Calculated properties

Compound  Symmetry  Method  Miller's ratio [pm/V]
LiReO$_2$F$_4$  P-42$_1$m  r²SCAN  0.004